Computed values

| compound | space group | system | functional | remark | result |
|---|---|---|---|---|---|
| Tl3BS3 | P21/m | Tl on S's site, site 2e at 0.33 0.25 0.57, in the growth that favours it most | r2SCAN with HSE06 band edges | further charges may be stable | defect formation energy at the valence band maximum (q = -3) 8.22 eV |
| In3VO7 | Cmcm, #63 | - | HSE06 hybrid DFT | - | HSE06 Fermi surface complexity factor for electrons 1.3; HSE06 conduction-band effective mass in the light-mass direction 0.71 m0; effective mass m* of electrons along the axis of largest mass from the HSE06 hybrid functional 3.65 m0; minimum same-k energy spacing from the lowest conduction band to the next near the conduction band minimum in HSE06 0.10 eV; assured Nv*K* for electrons (HSE06) 1.2; assured DOS mass md* for electrons from HSE06 1.42 m0 |
| CuReCl6 | C2/m, #12 | - | r2SCAN+rVV10 | - | Vzz at the Cu nucleus -13.4 ×10²¹ V/m²; EFG asymmetry parameter η at the Cu site 0.13; abs(CQ) for Cu 71.4 MHz; position of the highest-frequency peak in the copper NQR spectrum 35.8 MHz; Vzz at the Re nucleus -10.2 ×10²¹ V/m²; EFG asymmetry parameter η at the Re site 0.92 |
| ZrNbC | P-3m1, #164 | superlattice with a 2 + 2 repeat | RPA@r2SCAN | - | formation energy from the elements -0.6 eV/atom |